V4CrNi (space group P4/mmm) by r²SCAN => formation energy from the elements -0.03 eV atom⁻¹